Computed values

Ir₂KSi₂ [I4/mmm]; r2SCAN; volume of the conventional unit cell (10 atoms) 185.2 Å³
Si₂C₃ [Imma]; r2SCAN+D3(BJ)-ATM; volume of the conventional unit cell 221.4 Å³; number of atoms in the cell 20; volume per atom 11.07 Å³
ordered Mg₀.₅Cd₀.₅O [P4/mmm]; PBEsol; volume of the conventional unit cell (4 atoms) 46.36 Å³
Be₂As₂O₇ [P3̄1m]; r2SCAN+rVV10; volume of the conventional unit cell (Z = 1) 122.0 Å³